DFT results

DFT (r2SCAN) run on CoRh2Pd (space group R3m, No. 160) finished: ωp = 5.94 eV, vF,rms = 4.40 ×10⁵ m/s, product of resistivity and mean free path = 6.67 ×10⁻¹⁶ Ω m², minimum plasma frequency = 3.02 eV, highest plasma frequency ωp in any direction = 6.96 eV, electrical resistivity times electron mean free path (ρ·λ) for transport along the best axis = 4.90 ×10⁻¹⁶ Ω m²
r2SCAN+U run on Ca5Cr3O12Cl (space group P63) finished: chromium electric field gradient (Vzz) = 8.12 ×10²¹ V/m², EFG asymmetry parameter η at the Cr site = 0.47, Cr quadrupolar coupling magnitude = 29.4 MHz, highest-frequency Cr NQR line = 15.2 MHz, chlorine electric field gradient (Vzz) = -4.54 ×10²¹ V/m², EFG asymmetry parameter η at the Cl site = 0.00
r2SCAN with HSE06 band edges run on Sr6Y2Ga4O15 (space group C2), Eu on Y's site finished: unpaired electron number in the q = +1 state = 5, unpaired electron number in the q = 0 state = 6, unpaired electron number in the q = -1 state = 7
r2SCAN+rVV10 run on HfSSe on MoSe2 finished: interlayer binding energy = 15.57 meV/Å^2, vertical distance between the layers = 3.509 angstrom, interface dipole Δ = 0.048 eV
r2SCAN+rVV10 run on Y8CuTe4Se3 (space group R-3m, No. 166) finished: bulk modulus K = 68 GPa
r2SCAN+rVV10 run on cubic ThN(100) with a cubic YZn(100) overlayer finished: ideal work of separation = 2.70 J m-2, shortest interfacial contact distance = 2.21 angstrom, work function of the film minus that of the substrate = 1.85 eV
DFT-PBEsol run on In2Ga3AlN6 (space group P3m1, No. 156) finished: conduction-band effective mass = 0.12 m_e
DFT-PBEsol run on MgPt2Si2 (space group C2/m), neutral Pt vacancy, 30-atom cell finished: density of states N(E) averaged over approximately EF ± 0.4 eV = 0.294 states/eV per atom
DFT (r2SCAN) run on YbIrGe3 (space group I4mm, No. 107) finished: L* value = 78, a* coordinate in CIELAB color space = 4, color parameter b* = 5, CIELAB chroma C* = 7
DFT-PBEsol run on GaPd6Te (space group P4/mmm, No. 123) finished: atomic volume = 15.3 Å³ per atom
vdW-DF2 run on ordered Si0.375Ge0.625O2 (space group P1, No. 1) finished: hole conductivity effective mass (directional harmonic mean) = 3.886 m_e
r2SCAN+rVV10 run on K4CdP2 (space group R-3m, No. 166) finished: Pugh ratio (K/G) = 2.11, speed of longitudinal sound waves = 3.70 km s⁻¹, shear-wave speed cs = 1.99 km s⁻¹, mean sound velocity vm = 2.23 km s⁻¹, Debye temp. = 202 K, lower limit of lattice thermal conductivity = 0.40 W m-1 K-1